DFT results

Calculations on monoclinic AgAsO₅Pd [C2/c] with r2SCAN yield a solar energy absorption of an opaque layer of 68 %, a daylight transmittance of a 10 nm film of 60 %, a hyperbolic window width of 0.00 eV and a mean imaginary dielectric constant ε₂ due to interband transitions at wavelengths of 800 to 2500 nm of 11.

With r²SCAN+rVV10, we obtain for orthorhombic ordered LaSb₀.₂₅P₀.₇₅ [Pmmm] a solar energy absorption of an opaque layer of 65 %, a daylight transmittance of a 10 nm film of 48 %, a hyperbolic window width of 0.00 eV and a mean imaginary dielectric constant ε₂ due to interband transitions at wavelengths of 800 to 2500 nm of 10.

With r2SCAN, we obtain for trigonal sodium silver copper selenide (NaAgCu₂Se₂) [P3̄m1] a solar energy absorption of an opaque layer of 71 %, a daylight transmittance of a 10 nm film of 62 %, a hyperbolic window width of 0.00 eV and a mean imaginary dielectric constant ε₂ due to interband transitions at wavelengths of 800 to 2500 nm of 2.6.

Calculations on EuCd2Sb2 [P-3m1] with r²SCAN+rVV10 yield a solar energy absorption of an opaque layer of 60 %, a daylight transmittance of a 10 nm film of 27 %, a hyperbolic window width of 0.00 eV and a mean imaginary dielectric constant ε₂ due to interband transitions at wavelengths of 800 to 2500 nm of 6.2.